Simulation summary

Task: estimate the r²SCAN+rVV10 result for Fr2LiYBr6 in Fm-3m.
Answer: formation energy per atom -2.1 eV/atom

Task: estimate the DFT (r2SCAN) result for Mn2Os(CN)6 in P-31m.
Answer: formation energy per atom 0.0 eV/atom

Task: estimate the WC result for BaSr2Cu in P4mm (remark: doubtful: it includes the strain energy of another functional's geometry).
Answer: formation energy per atom 0.0 eV/atom

Task: estimate the BEEF-vdW result for AgScS2 in P-4m2.
Answer: formation energy per atom -1.2 eV/atom

Task: estimate the r²SCAN+rVV10 result for MgSbTe in Cm.
Answer: formation energy per atom -0.7 eV/atom

Task: estimate the DFT-PBEsol result for In2GaAl3As6 in P-4m2.
Answer: formation energy per atom -0.3 eV/atom

Task: estimate the DFT (r2SCAN) result for Na2PdH2F8 in C2/m.
Answer: formation energy per atom -2.1 eV/atom

Task: estimate the LAK result for SrPbZr3O8 in Cm (remark: doubtful: it includes the strain energy of another functional's geometry).
Answer: formation energy per atom -3.3 eV/atom

Q: What does r²SCAN+rVV10 give for InC in F-43m?
A: The formation energy per atom is 1.3 eV/atom.

Q: What does DFT (r2SCAN) give for Ba3La4O9 in Cc?
A: The formation energy per atom is -3.3 eV/atom.

Task: estimate the DFT (LDA) result for Cu2CdSiSe4 in Aem2 (remark: doubtful: it includes the strain energy of another functional's geometry).
Answer: formation energy per atom -0.3 eV/atom

Task: estimate the DFT-PBEsol result for TiMoP2 in P-3m1.
Answer: formation energy per atom -1.0 eV/atom